Computed values

| Crystal | Space group | Functional | Magnetic moment [μB per atom] |
|---|---|---|---|
| Al2MgGe2 | P-3m1 | r2SCAN | 0.0 |
| MnZrScSi2 | C2/m | r2SCAN | 0.0 |